Simulation summary

Q: What does r2SCAN meta-GGA give for NdZnSn in P63/mmc?
A: The imaginary dielectric function ε2 (interband only) at 0.5 eV is 2.7, the imaginary dielectric function ε2 (interband only) at 0.75 eV is 11, the imaginary dielectric function ε2 (interband only) at 1 eV is 25, the imaginary dielectric function ε2 (interband only) at 1.25 eV is 30, the imaginary dielectric function ε2 (interband only) at 1.5 eV is 31 and the imaginary dielectric function ε2 (interband only) at 2 eV is 19.

Task: estimate the r2SCAN meta-GGA result for Cu2Zn3 in No. 74.
Answer: imaginary dielectric function ε2 (interband only) at 3 eV 9.8 and imaginary dielectric function ε2 (interband only) at 5 eV 4.8

Q: What does r2SCAN meta-GGA give for MgPdAs in No. 216?
A: The imaginary dielectric function ε2 (interband only) at 0.5 eV is 4.5, the imaginary dielectric function ε2 (interband only) at 0.75 eV is 15, the imaginary dielectric function ε2 (interband only) at 1 eV is 16, the imaginary dielectric function ε2 (interband only) at 1.25 eV is 8.0, the imaginary dielectric function ε2 (interband only) at 1.5 eV is 4.3 and the imaginary dielectric function ε2 (interband only) at 2 eV is 1.6.

Task: estimate the r2SCAN meta-GGA result for HfNbSn in I4/mmm.
Answer: imaginary dielectric function ε2 (interband only) at 0.5 eV 51, imaginary dielectric function ε2 (interband only) at 0.75 eV 46, imaginary dielectric function ε2 (interband only) at 1 eV 32, imaginary dielectric function ε2 (interband only) at 1.25 eV 25, imaginary dielectric function ε2 (interband only) at 1.5 eV 23 and imaginary dielectric function ε2 (interband only) at 2 eV 23